Computed values

kesterite-type Ag2ZnGeS4 | Boltzmann equation in r2SCAN | relative coherence contribution to the lattice thermal conductivity at 300 K (r2SCAN): 17.04 % | κ_L anisotropy (max/min) at 300 K from the r²SCAN phonon BTE: 1.21 | lowest directional κ_L at 300 K (r2SCAN, phonon BTE): 0.63 W/mK | mean relative phonon linewidth at 300 K (r2SCAN): 4.2 % | lattice thermal conductivity (κ_xx + κ_yy + κ_zz)/3 at 300 K (r2SCAN, BTE): 0.72 W/mK